DFT results

## ordered YSc$_{1.5}$Ga$_{0.5}$N$_3$ (Pm, #6)
GW (G0W0@r2SCAN) results
calculated smallest direct gap: 1.129 eV

## Ba3(BO3)As (P63/mmc)
r2SCAN meta-GGA results
magnitude of the As quadrupole coupling constant: 13.6 MHz
As NQR frequency ν$_{NQR}$ (highest line): 6.81 MHz
electric field gradient V$_{zz}$ at O: -5.50 ×10²¹ V/m²
O quadrupolar asymmetry parameter η$_Q$: 0.68
magnitude of the O quadrupole coupling constant: 3.40 MHz
O NQR frequency ν$_{NQR}$ (highest line): 0.949 MHz

## FeVAsO6 (P42nm)
r2SCAN+U results
remark: without LO-TO splitting
highest Γ-point phonon frequency: 810 cm⁻¹

## Y3CuO6 (P-1), interstitial Y
r2SCAN with HSE06 band edges results
remark: further charges may be stable
E(3+/2+) - E$_{VBM}$: 0.74 eV
E$_{CBM}$ - E(3+/2+): 1.51 eV
E(2+/+) - E$_{VBM}$: 2.14 eV
E$_{CBM}$ - E(2+/+): 0.12 eV

## ordered Sr$_{0.5}$Ca$_{0.5}$O (I4$_1$/amd, #141), strontium vacancy (V$_\text{Sr}$), growth conditions most conducive to defect formation
r2SCAN with HSE06 band edges results
formation energy for E$_F$ in the middle of the band gap: 0.55 eV

## C$_{10}$H$_{12}$Cl$_2$CuN$_4$O$_2$ (P$\bar{1}$, #2)
r2SCAN+rVV10 results
energy offset ΔE to the next same-spin valence band: 0.03 eV

## Cr$_5$Sb$_4$ (I4/m, #87)
r2SCAN meta-GGA results
resistivity × MFP, worst axis: 127 ×10⁻¹⁶ Ω m²

## K$_3$NaAg$_2$SbBi (Pm, #6)
HSE06 hybrid DFT results
volume per atom: 34 Å3/atom

## MnPdS$_2$ (R$\bar{3}$m, #166)
r2SCAN meta-GGA results
remark: doubtful: it relaxed to a cell whose proportions differ from the given one's by over 8%
total magnetic moment per atom: 0.8 μB/atom

## Li$_2$MgTeSe$_4$ (Imma, #74)
r2SCAN meta-GGA results
energy spacing of the two uppermost valence bands: 0.25 eV

## V$_8$W (I4/mmm, #139)
r2SCAN meta-GGA results
d ln μ/d ln V of the magnetic moment μ: 15.0
hydrostatic bulk modulus: 148 GPa

## La$_5$YGa$_6$ (Cmmm, #65)
r2SCAN meta-GGA results
Drude plasma frequency: 3.30 eV
rms Fermi velocity ⟨v_F²⟩^(1/2): 5.00 ×10⁵ m/s
bulk resistivity × electron mean free path: 26.5 ×10⁻¹⁶ Ω m²
min. plasma freq.: 3.14 eV
largest principal plasma frequency: 3.47 eV
ρλ product along the best axis: 24.2 ×10⁻¹⁶ Ω m²

## Sr$_2$MgIrO$_6$ (I4/m, #87)
r2SCAN meta-GGA results
stiffness matrix element C$_{16}$: 3.1 GPa

## Sc$_2$Pt$_4$Cu$_2$B (I4/mmm, #139)
SevenNet-0 (machine-learned potential) results
lowest ω$_{opt}$(Γ) (< 0 if imaginary): 59.04 cm⁻¹

## YAM (YAM)
r2SCAN meta-GGA results
bulk elastic modulus: 130 GPa

## Sr4SnSe5 (I4)
r2SCAN+rVV10 results
calculated E$_g$ of the non-polar reference phase: 1.74 eV

## ordered Mg$_{0.25}$Hg$_{0.125}$Zn$_{0.625}$S (P3m1, #156)
r2SCAN meta-GGA results
lowest ω$_{opt}$(Γ) (< 0 if imaginary): 20.88 cm⁻¹

## CdY3C (Pm-3m), on the lattice of MgY3C
AM05 results
remark: doubtful: the average over energy may be far from the value at the Fermi level itself, and can even change the other way
N(E) within ~0.2 eV of E$_F$: 1.421 states/eV per atom

## CsV3O6(SeO3)2 (P63)
r2SCAN meta-GGA results
electron effective mass: 9.30 m₀

## ordered BaZn$_3$Ga$_{0.5}$Al$_{0.5}$ (C2/m, #12)
r2SCAN meta-GGA results
absorption cross section per unit volume of a small sphere in water from 400 to 700 nm: 17 μm²/μm³
absorption cross section per unit volume of a small sphere in water from 700 to 1350 nm: 4.9 μm²/μm³

## Y$_3$CBi (P4/mbm, #127)
r2SCAN meta-GGA results
Y-4d N(E$_F$) per eV per Y atom: 0.87
C-2p N(E$_F$) per eV per C atom: 0.11
Bi-6s N(E$_F$) per eV per Bi atom: 0.031
Bi-6p N(E$_F$) per eV per Bi atom: 0.060

## FrNi(SeO$_4$)$_2$ (P$\bar{1}$, #2)
HSE06 hybrid DFT results
calculated smallest valence-to-conduction band separation at the same k-point: 2.29 eV
calculated band gap with SOC: 2.20 eV

## Mg6Rh5Bi (Immm)
r2SCAN meta-GGA results
volume per atom: 16 Å3/atom

## LaPdO3 (R-3c)
r2SCAN meta-GGA results
ε′(633 nm): 0.17
ε$_2$ at 633 nm: 8.2